DFT results

zircon-type ScPO4 by r²SCAN => average total dielectric constant (electronic + ionic) 10.7, average polar phonon energy 82 meV, mean phonon frequency 63 meV